Calculated properties

r2SCAN+rVV10 predicts that tetragonal RbBe2Sb2 (I4/mmm, #139) has a density of 4.70 g/cm³, an energy above competing phases of 42 meV/atom, a cohesive energy of 3.04 eV/atom and a states at Fermi level of 0.16 per eV per atom. r2SCAN predicts that orthorhombic PdAu2O4 (Cmmm, #65) has a density of 8.95 g/cm³ and a cohesive energy of 3.45 eV/atom. r2SCAN+U gives monoclinic Fe3O4F (Cc, #9) a density of 5.00 g/cm³ and an energy above competing phases of 35 meV/atom. r2SCAN+rVV10 gives trigonal AgTi2VSe6 (P312, #149) a density of 5.58 g/cm³, an energy above competing phases of 26 meV/atom, a cohesive energy of 4.44 eV/atom and a states at Fermi level of 0.33 per eV per atom.